| formula | space group | theory | remark | total magnetic moment [μB per formula unit] |
|---|---|---|---|---|
| CsCd | R3̄m | optB86b-vdW | - | 0.00 |
| Ir2AgP2Cl | P4/nmm | r2SCAN | - | 0.00 |
| TaRhCo4 | F-43m | PBEsol | - | 5.48 |
| LiPtBi | F-43m | r²SCAN+rVV10 | - | 0.00 |
| Ti₂ReOs | Fm3̄m | PBEsol | - | 0.00 |
| MnWB₄ | P2₁/m | r2SCAN | another spin order may be lower | 2.64 |
| ScHfFe₂Al₄ | Pm | r2SCAN | - | 0.00 |
| NaLaTe₂ | P2₁/m | r2SCAN | - | 0.00 |
| Li3PdHF2 | R3m | r2SCAN | - | 0.00 |
| Yb₂Au₃Al₅ | Cmc2₁ | r2SCAN | - | 0.00 |
| Co₄Pt₅Cu | P4/mmm | HISS | another spin order may be lower | 10.47 |
| FeSi-type RhGe | - | r2SCAN | - | 0.00 |